DFT results

At the r²SCAN level, the potassium hexahydroxyplumbate (11-20) surface (R-3, #148) (terminated by a half layer of H over O, a half layer of H and O, from the bulk band edges) shows a VBM depth below vacuum of 6.77 eV.
According to r²SCAN, the (01-12) surface of In2(CN2)3 (R-3c) has a VBM depth below vacuum of 6.64 eV.
According to GGA-PBEsol, the B1 Ba1 F5 (100) surface (Pmn2₁, #31) (9.9 Å film) has a VBM depth below vacuum of 8.05 eV.
According to r²SCAN, the (001) surface of Cu4TiS4 (I-42m) has a VBM depth below vacuum of 5.80 eV.
At the r²SCAN+U level, a (11-1) slab of sodium iron zirconium fluoride (NaFeZr₂F₁₁) (C2/m, #12) (terminated by FeF₂ over F, from the bulk band edges) shows a VBM depth below vacuum of 5.88 eV.
According to r²SCAN, a (001) slab of lanthanum thorium sulfide (La₂ThS₅) (Pnma, #62) has a VBM depth below vacuum of 6.14 eV.
At the r²SCAN+rVV10 level, the Al2 As1 Sb1 (001) surface (P-4m2, #115) (terminated by a half layer of Al over Sb, from the bulk band edges) shows a VBM depth below vacuum of 5.25 eV.
At the r²SCAN+U level, a (21-34) slab of titanium niobium oxide (TiNb₃O₆) (R-3, #148) (terminated by TiNb₃O₆ over TiNb₃O₆, from the bulk band edges) shows a VBM depth below vacuum of 3.97 eV.